First-principles data

r²SCAN+rVV10 gives HfTiMnIr [P4mm] a density of states within about 0.2 eV of the Fermi level of 0.186 states/eV per atom and a mean Fermi velocity of 4.029 10⁵ m/s. r²SCAN+D3(BJ) gives Hf2Zr2C [P-3m1] a density of states within about 0.2 eV of the Fermi level of 0.611 states/eV per atom.